Computed values

DFT (r2SCAN) gives SnCaSr₂Se₄ (Cmmm) a net moment of 0.00 μB/formula unit. DFT (r2SCAN) gives Nb₂HfC₂N (Immm) a net moment of 0.00 μB/formula unit. r2SCAN+U predicts that La2Cr2O5 (P42/m) has a net moment of 0.00 μB/formula unit. DFT (r2SCAN) predicts that Nb₂CsHO₅ (I4₁md) has a net moment of 0.00 μB/formula unit. DFT (r2SCAN) gives Cr₂MgB₂ (I4/mmm) a net moment of 0.00 μB/formula unit. LDA (VWN) predicts that CuCo₃O (Pm3̄m) (remark: another spin order may be lower) has a net moment of 3.77 μB/formula unit. DFT (r2SCAN) predicts that AuFe₂Cs₂O₃ (P6₃) (remark: the magnetic order is undecided) has a net moment of 0.00 μB/formula unit. r2SCAN+rVV10 predicts that MoNbCo₂S₆ (R3̄m) (remark: the magnetic order is undecided) has a net moment of 0.05 μB/formula unit. DFT (PBE) predicts that Co₂RhAl (R3̄m) (remark: another spin order may be lower) has a net moment of 2.27 μB/formula unit. r2SCAN+rVV10 gives ScTh2O2S3 (I4/mmm) a net moment of 0.00 μB/formula unit. DFT (r2SCAN) predicts that KReO₆C (C2) has a net moment of 0.00 μB/formula unit. r2SCANh predicts that CdTeO2F2 (I41md) has a net moment of 0.00 μB/formula unit. hybrid DFT (HSE06) gives La₄Ba₃O₉ (R3) a net moment of 0.00 μB/formula unit. DFT (r2SCAN) predicts that TcSc₂₂CdSe₂₄S₂₄ (P1) (remark: the magnetic order is undecided) has a net moment of 3.00 μB/formula unit. hybrid DFT (HSE06) gives MnVCaP₂ (I4̄m2) (remark: doubtful) a net moment of 2.0 μB/formula unit. r2SCAN+U predicts that MnKO₂ (I4̄2d) has a net moment of 0.00 μB/formula unit.